At the r2SCAN+rVV10 level, C14H11ClN2OS [P-1] shows an elastic constant (C45) of 3.3 GPa, an elastic constant (C46) of -1.5 GPa and an elastic constant (C56) of -1.4 GPa.
According to SevenNet-l3i5 (machine-learned potential), HfNi2Cu [I-4m2] has a bulk modulus of 178 GPa.
At the DFT-r2SCAN level, Y16FeW7O48 [P1] shows a bulk modulus of 147 GPa.
According to DFT-HSE06, Ca2PF [Pmmn] (+2% biaxial strain in the (001) plane) (remark: without LO-TO splitting) has a highest zone-center phonon of 327 cm-1.
At the r2SCAN+U level, Fe10O11F9 [P1] shows an energy above hull of 38 meV/atom and a density of 4.60 g/cm³.
At the r2SCAN+rVV10 level, CaNb2O6 (010) [Pbcn] on MgTiO3 (10-14) [R-3] shows a work of separation of 1.10 J/m², a shortest distance across of 1.96 Å and an interface dipole of 0.260 eV.
At the r2SCAN with hybrid band edges, after melting in r2SCAN level, a-Hf0.9Sc0.1O1.95 on a Si substrate (remark: this method failed its lab check) shows an electron barrier of 1.603 eV and a hole barrier of 3.341 eV.
According to DFT-r2SCAN, Pr2MgGe2 (praseodymium magnesium germanide) [P4/mbm] has a unscreened plasma energy of free electrons of 2.49 eV, a least unscreened plasma energy over polarisations of 2.25 eV, a lowest plasmon of 13.92 eV, a sunlight absorbed by an opaque piece of 53 %, a daylight through a 10 nm film of 23 % and a width of hyperbolic range of 0.00 eV.